compound & symmetry & theory & high-frequency relative permittivity & lowest optical phonon frequency at Γ [cm^-1] & wavenumber of the highest vibrational mode at the Brillouin zone center with TO–LO splitting [cm^-1] \\
\hline
monocalcium gallate & Pna2$_1$ & r2SCANh & 3.16 & 58 & 808 \\